First-principles data

Task: estimate the r²SCAN+D4 result for Hg5Al2Cl8 (P-1, triclinic).
Answer: volume 27.4 Å³/atom

Task: estimate the WC+SOC result for NaCl-type LaP (under an applied pressure of 8 GPa).
Answer: density of states within about 0.2 eV of the Fermi level 0.129 states/eV per atom